| Crystal | Symmetry | Case | Method | Remark | Result | measured |
|---|---|---|---|---|---|---|
| SrMn$_2$V$_2$O$_8$ | I4$_1$cd | - | r2SCAN+U | - | bulk over shear modulus 2.12; longitudinal sound speed 5.61 km/s; transverse sound speed 3.02 km/s; mean sound speed 3.37 km/s; Debye temperature 428 K; minimum lattice thermal conductivity 1.2 W/(m K) | - |
| KBiSn$_2$F$_8$ | P2/m | - | HSE | - | theoretical least direct gap 4.05 eV; theoretical band gap with spin-orbit coupling 3.30 eV; theoretical least direct gap with spin-orbit coupling 3.30 eV | - |
| Ba$_4$Mn$_3$ScO$_{12}$ | R-3m | at 300 K | r2SCAN+U | - | lattice thermal conductivity within one 100 nm grain (a) 2.7 W/(m K); lattice thermal conductivity within one 100 nm grain (b) 2.7 W/(m K); lattice thermal conductivity within one 100 nm grain (c) 3.3 W/(m K) | - |
| amorphous As28Sb27Te45 | - | - | r2SCAN with HSE06's shift | a learned potential made the glass | refractive index at 1550 nm 5.037 | - |
| tetradymite Bi$_2$Te$_2$S | - | - | r2SCAN+D4 | - | barrier to sliding 1.67 meV/Å²; barrier to sliding, at the harder gap if there are two 1.67 meV/Å² | - |
| Hf$_2$SiAs$_3$ | P-4m2 | - | r²SCAN | - | states at the Fermi level 0.27 per eV per atom | - |
| Ba$_2$La$_2$Se$_5$ | Cmce | - | r²SCAN | - | bulk modulus 50 GPa | - |
| Au$_2$Ag$_3$ | I4/mmm | at 3 GPa | HSE | - | density of states within about 0.2 eV of the Fermi level 0.217 states/eV per atom | - |
| calcium pyrotantalate (Ca$_2$Ta$_2$O$_7$) | Cmc2$_1$ | - | r²SCAN | - | distance to the next valence band 0.00 eV | - |
| titanium nitride fluoride (TiNF) | Pmmn | - | r2SCAN+rVV10 | - | formation energy -2.52 eV per atom | - |
| SrMgRhZn2 | P4/mmm | - | r²SCAN | - | states at the Fermi level 0.40 per eV per atom | - |
| bismuth sulfide (Bi$_2$S$_3$) | R-3m | - | r2SCAN and r2SCAN+rVV10 | - | electronic permittivity 11.7; ionic permittivity 42.6; refractive index 3.43; birefringence 0.864; reflectance below the gap 0.300; electronic polarisability 24.4 Å³ per formula unit | Bi2S3 (orthorhombic, Pnma): electronic permittivity = 10.9 |
| Bi$_2$SbTe$_3$ | P-3m1 | -4.5% uniaxial strain along [0001], other dimensions held | rev-vdW-DF2 | - | uniaxial stress, positive in tension -2.524 GPa | - |
| CaRuSn | P4/nmm | - | r²SCAN | - | absorption of a small sphere in water (400 to 700 nm) 16 μm²/μm³; absorption of a small sphere in water (700 to 1350 nm) 5.6 μm²/μm³ | - |
| EuTmCuS$_3$ | Cmcm | - | r²SCAN | has imaginary modes; without LO-TO splitting | highest zone-center phonon frequency 305 cm⁻¹ | - |
| LiEuBi | Pnma | - | r2SCAN+rVV10 | - | site moments (Eu) 6.92 μB; site moments (Bi) -0.06 μB | - |
| bcc Li (111) on a tetragonal Ni$_3$P (110) substrate | - | - | r2SCAN+rVV10 | - | work of separation 2.22 J/m²; shortest distance across 2.38 Å; contact potential -2.01 eV | - |
| Mg$_2$TaN$_3$ | C2/m | N$_\text{i}$ center, in the growth that favours it most | r2SCAN with HSE06 band edges | - | formation energy with Fermi level at valence band top (charge +2) 2.83 eV; formation energy with Fermi level at valence band top (charge +1) 3.63 eV; formation energy with Fermi level at valence band top (charge 0) 5.15 eV; formation energy with Fermi level at valence band top (charge -1) 6.33 eV | - |
| CaLa$_2$VO$_6$ | R-3 | - | r2SCAN+U | - | theoretical band gap 1.26 eV | - |
| CaCoN | P42/mmc | (101) surface, ending in half a plane of Co over Ca, from the bulk band edges | HSE | - | surface ionization energy 2.72 eV | - |
| KCu$_2$O$_2$ | Cmcm | - | r2SCAN+U | - | density 4.64 g/cm³; energy above competing phases -7 meV/atom | - |
| phase A (Mg$_7$Si$_2$O$_8$(OH)$_6$) | - | at 300 K | r²SCAN | - | cubic forces at classical thermal displacements percent of harmonic 16; four phonon percent of heat carrying phonons scattering 8; tunnelling percent of conductivity 19 | - |
| Fe$_4$Rh$_2$Pd$_2$Pt | C2/m | - | r²SCAN | - | resistivity times mean free path along worst axis 17.5 ×10⁻¹⁶ Ω m²; spin polarisation of current 65 % | - |
| SrLaAg$_4$ | Immm | - | r²SCAN | - | plasma frequency 4.12 eV; rms Fermi velocity 4.57 ×10⁵ m/s; resistivity times mean free path 15.2 ×10⁻¹⁶ Ω m²; lowest plasma frequency 3.43 eV; highest plasma frequency 4.63 eV; resistivity times mean free path along best axis 12.9 ×10⁻¹⁶ Ω m² | - |
| ordered CdTe$_{0.5}$Se$_{0.5}$ | P-4m2 | - | HSE06 with spin–orbit coupling | - | undoped conductivity over relaxation time (600 K) 5.6e-05 ×10¹⁸ per Ω m s; undoped conductivity over relaxation time (900 K) 0.0041 ×10¹⁸ per Ω m s | - |
| Sr$_2$ZrPd$_3$Sb$_4$ | P-4m2 | - | optPBE-vdW | without LO-TO splitting | highest zone-center phonon frequency 204 cm⁻¹ | - |
| LaRh$_3$Cu$_2$ | P6/mmm | - | r²SCAN | - | mean Bader basin volume (La) 20.2 Å³; mean Bader basin volume (Rh) 18.0 Å³; mean Bader basin volume (Cu) 12.4 Å³ | - |
| LaNiO$_2$ | P4/mmm | - | PET-OMat-S (machine-learned potential) | - | lowest optical phonon at the zone centre (negative if imaginary) -53.40 cm⁻¹ | - |
| orthorhombic Ag2SO4 | Fddd | - | r2SCAN shifted to the HSE06 gap | - | onset of direct absorption at 1 per μm 4.10 eV; theoretical onset above band gap 1.09 eV; onset of direct absorption at 10 per μm 6.12 eV; direct absorption at 589 nm 0.00 per μm; efficiency of an ideal solar cell 0.5 μm thick by direct absorption 0.3 % | - |
| PtTiS$_4$ | P3m1 | - | HSE | - | theoretical band gap 0.98 eV | - |
| Ni$_2$O(SO$_4$) | I4$_1$/amd | - | r2SCAN+U | - | energy above hull 73 meV/atom; density 4.36 g/cm³ | - |
| CaPbTe$_2$ | P4/mmm | - | GGA-PBEsol | - | mean electron effective mass 0.12 electron masses | - |